First-principles data

r2SCAN+rVV10 predicts that Sr4P2BrCl (space group P2/m) has a conventional cell volume (8 atoms) of 243.7 Å³. optB86b-vdW gives Nb2TaC3 (space group P-3m1, no. 164) a conventional cell volume of 67.00 Å³ and a number of formula units Z of 1. r²SCAN predicts that GaB7In4P8As4 (space group Fmm2, no. 42) has a conventional cell volume (Z = 4) of 1639 Å³. r²SCAN predicts that U2Fe4GeSi3 (space group Amm2, no. 38) has a conventional cell volume of 319.4 Å³ and a number of formula units Z of 2. PET-OMat-S (machine-learned potential) gives V5MnFe4 (space group P4/mmm, no. 123) a conventional cell volume (Z = 1) of 118.8 Å³ and a volume per atom of 11.88 Å³. PBE predicts that HoMn9Ge2 (space group I41/amd) has a conventional cell volume (Z = 4) of 625.9 Å³. r²SCAN predicts that Na13Sn3Se2 (space group I4/mmm) has a conventional cell volume of 995.8 Å³ and a number of formula units Z of 2. PBEsol gives Sn6S2Se3Te (space group P2/m, no. 10) a conventional cell volume of 312.9 Å³ and a number of formula units Z of 1. r2SCAN+U gives Ba2BiCoO5 (space group Pnma, no. 62) a conventional cell volume of 632.2 Å³ and a number of formula units Z of 4. rVV10 predicts that SP2O6F2 (space group P-3) has a conventional cell volume of 137.6 Å³ and a number of atoms in the cell of 11. PBEsol gives Na3LiCa4Tl4Sn4 (space group P-43m, no. 215) a conventional cell volume of 421.8 Å³ and a number of formula units Z of 1. r2SCAN+rVV10 predicts that Cs2OSeCl4 (space group Cmcm) has a conventional cell volume (32 atoms) of 985.6 Å³ and a volume per atom of 30.80 Å³. PBEsol predicts that TiMo3N4 (space group P6_3/mmc, no. 194) has a conventional cell volume of 155.3 Å³ and a number of formula units Z of 2. MACE-MPA-0 (machine-learned potential) predicts that InB3P2Sb2 (space group Cmm2, no. 35) (remark: doubtful: it relaxed to a cell whose proportions differ from the given one's by over 8%) has a conventional cell volume of 288.9 Å³ and a number of formula units Z of 2. PBE gives WSBr (space group F-43m, no. 216) a conventional cell volume of 1017 Å³ and a number of formula units Z of 16. PBE gives Tb3CoGaS7 (space group P6_3, no. 173) a conventional cell volume of 489.1 Å³ and a number of atoms in the cell of 24. r²SCAN gives Ti5WRh4 (space group P4/mmm, no. 123) a conventional cell volume (10 atoms) of 149.6 Å³ and a volume per atom of 14.96 Å³. PBE predicts that Sr2MgReO6 (space group Fm-3m, no. 225) has a conventional cell volume of 503.8 Å³ and a number of formula units Z of 4. r²SCAN gives Pr2CdSn4 (space group Pnma, no. 62) a conventional cell volume of 786.2 Å³ and a number of formula units Z of 4. r2SCAN+rVV10 predicts that NiAs-type magnesium polonide (space group P6_3/mmc, no. 194) has a conventional cell volume of 113.8 Å³ and a number of atoms in the cell of 4. r2SCAN+rVV10 gives CsMgScTe3 (space group Cmcm, no. 63) a conventional cell volume of 838.6 Å³ and a number of atoms in the cell of 24. r²SCAN predicts that Sc2ZrO2S2 (space group P63/mmc) has a conventional cell volume of 207.5 Å³, a number of atoms in the cell of 14 and a volume per atom of 14.82 Å³. r²SCAN gives scheelite zirconium germanate a conventional cell volume (Z = 4) of 251.5 Å³ and a volume per atom of 10.48 Å³. PBEsol gives CsTl2TaSe4 (space group I-42m, no. 121) a conventional cell volume (16 atoms) of 524.5 Å³.